1. Ca2ScNpN4 (P2/m): r2SCAN shifted to the HSE06 gap principal refractive index at 589 nm (axis inclined 31° to c) 2.61, refractive index at 589 nm for light polarized along b 2.90, RI at 589 nm (vibration direction 13° from a) 2.92
2. Na3Nd3ZrSe8 (R-3m): r2SCAN+rVV10 shifted to the HSE06 gap (remark: 4f levels left out) theoretical absorption onset relative to the band gap 0.29 eV, absorption threshold for vertical transitions at α = 10 μm⁻¹ 2.97 eV, absorption coefficient at 589 nm from direct transitions 0.00 per μm, maximum theoretical PV efficiency for a 0.5-micrometer-thick absorber (direct absorption only) 13.0 %
3. C18H17NO4 (P-1): r2SCAN+rVV10 occupation n_2p per N atom 2.8, occupied N 2p band centre relative to the VBM -6.50 eV
4. Rb2AuCuSe2 (C2/m): PET-MAD-S 1.6 (machine-learned potential) V/N 34 Å^3/atom
5. NiAgBi2 (P-3m1): r2SCAN occupation n_6p per Bi atom 3.4, EF-referenced center of mass of the occupied Bi 6p partial DOS -3.20 eV
6. RbZnCrF6 (P312): PBEsol ΔHf -2.6 eV/atom
7. mullite-type Bi2Fe4O9, Bi 4f XPS peak, reference: bismuth, in space group 166: r2SCAN core-electron binding energy (CEBE) measured from the VB top 157.62 eV, ΔBE 0.62 eV, initial-state term of the binding energy shift ΔEB -0.54 eV, BE shift due to core-hole screening 1.16 eV
8. MgxCu1−xWO4 (x = 0.125) (P2/c), configurationally random alloy: r2SCAN (remark: The cell didn't keep the structure that is given, since it was strained by 7%, so its values are those of a distorted form) mixing energy 4.1 meV atom⁻¹, regular solution parameter Ω 0.225 eV per shared site, ρ_calc 7.66 g/cm³
9. Li2CdI4 (I-42m), (213) surface: r2SCAN+rVV10 surface energy per unit area 0.2 J/m2
10. CaS2O6 (R3): r2SCAN+rVV10 energy above the convex hull 121 meV atom⁻¹, atomization energy per atom 4.71 eV/atom, ρ_calc 2.23 g/cm³
11. Y4COS2 (P2/m): r2SCAN g(EF) 0.31 per eV per atom
12. Pd2Pt3Au (C2/m): r2SCAN density of states at the Fermi level with spin-orbit coupling 1.41 per eV per atom